First-principles data

r2SCAN meta-GGA predicts that GaCuNi14 [#38] has a resistivity times mean free path along worst axis of 10.1 ×10⁻¹⁶ Ω m² and a spin polarisation of current of 52 %.

r2SCAN meta-GGA predicts that LuTc2 [P63/mmc] has a resistivity times mean free path along worst axis of 11.8 ×10⁻¹⁶ Ω m².

r²SCAN+rVV10 predicts that TaSeS [#156] has a resistivity times mean free path along worst axis of 64.6 ×10⁻¹⁶ Ω m².

r2SCAN meta-GGA gives BiAlAu [#129] a resistivity times mean free path along worst axis of 13.0 ×10⁻¹⁶ Ω m².

r²SCAN+rVV10 gives BiLa5Te4 [#139] a resistivity times mean free path along worst axis of 22.4 ×10⁻¹⁶ Ω m².

r2SCAN meta-GGA predicts that MgRh6P4 [P-6m2] has a resistivity times mean free path along worst axis of 24.5 ×10⁻¹⁶ Ω m².

r2SCAN meta-GGA predicts that RuCo3 [#139] has a resistivity times mean free path along worst axis of 9.97 ×10⁻¹⁶ Ω m² and a spin polarisation of current of -40 %.

r2SCAN meta-GGA predicts that La2Zn3In3 [Pmmm] has a resistivity times mean free path along worst axis of 27.9 ×10⁻¹⁶ Ω m².

r2SCAN meta-GGA predicts that Zn4CoBa2 [#139] has a resistivity times mean free path along worst axis of 50.7 ×10⁻¹⁶ Ω m².

r2SCAN meta-GGA gives SnIn2Rh [#63] a resistivity times mean free path along worst axis of 21.0 ×10⁻¹⁶ Ω m².

r2SCAN meta-GGA predicts that InPdBa4 [#15] has a resistivity times mean free path along worst axis of 84.3 ×10⁻¹⁶ Ω m² and a spin polarisation of current of 4 %.

r2SCAN meta-GGA predicts that AuMn4Ti5 [#123] has a resistivity times mean free path along worst axis of 15.9 ×10⁻¹⁶ Ω m² and a spin polarisation of current of 0.0 %.

r2SCAN meta-GGA gives La2Pd3Ag [Pnma] a resistivity times mean free path along worst axis of 40.5 ×10⁻¹⁶ Ω m².

r2SCAN meta-GGA predicts that PtZr5Sb3 [#193] has a resistivity times mean free path along worst axis of 41.8 ×10⁻¹⁶ Ω m².

r2SCAN meta-GGA gives CuRh2Ba [#166] a resistivity times mean free path along worst axis of 363 ×10⁻¹⁶ Ω m².

r²SCAN+rVV10 predicts that Yb3CsSe4 [#194] has a resistivity times mean free path along worst axis of 888 ×10⁻¹⁶ Ω m² and a spin polarisation of current of -100 %.